Simulation summary

Within PBEsol, RuCo4Ni2 (100) in I4mm (5.0 Å thin film) is found to have an average nearest-neighbour interatomic distance of 2.342 angstrom, a film thickness measured between the outermost atomic centers of 5.271 angstrom and a min. internuclear distance of 2.289 angstrom.

Within r2SCAN, from the Fermi surface, Na2Ga7Ge in P-4m2 is found to have a direction-averaged plasma frequency of 4.98 eV.

Ti5Ru4Rh in P4/mmm was studied in r2SCAN (remark: metallic, and in good metals electrons carry most of the heat), where its electronic heat conductivity λ_e at 300 K by the Wiedemann–Franz–Lorenz law equals 35 W m-1 K-1, its bulk-to-shear modulus ratio equals 2.14, its v_l equals 6.54 km s⁻¹, its transverse sound velocity equals 3.51 km s⁻¹, its average sound velocity equals 3.92 km s⁻¹, its Debye temperature equals 479 K and its minimum lattice thermal conductivity equals 1.3 W m-1 K-1.

La3Ni2RhPt6 in R-3m was studied in r2SCAN, where its principal component of the electric field gradient at the nickel site equals 1.42 ×10²¹ V/m², its nickel electric field gradient (EFG) asymmetry parameter equals 0.00, its magnitude of the Ni quadrupole coupling constant equals 5.58 MHz, its max. NQR freq. (Ni) equals 2.79 MHz, its principal component of the electric field gradient at the rhodium site equals -9.79 ×10²¹ V/m² and its rhodium electric field gradient (EFG) asymmetry parameter equals 0.00.

Within r2SCAN+rVV10, Ag3SiSe4 (110) in I-42m (terminated by AgSiSe2 over Se) is found to have a workfunction of 5.67 eV.

SrSn4Se6 in P1 was studied in r2SCAN+rVV10, where its formation energy per atom equals -0.73 eV per atom.

Within r2SCAN, ScGe3 in Pm-3m is found to have a real part ε_1 of the complex permittivity for 633 nm light of -26 and an ε_2 at 633 nm of 32.

Within r2SCAN, Er4Ir7Ge6 in Im-3m is found to have an interband imaginary permittivity ε″ at 0.5 eV of 23, an interband imaginary permittivity ε″ at 0.75 eV of 13, an interband imaginary permittivity ε″ at 1 eV of 7.9, an interband imaginary permittivity ε″ at 1.25 eV of 8.5, an interband imaginary permittivity ε″ at 1.5 eV of 11 and an interband imaginary permittivity ε″ at 2 eV of 16.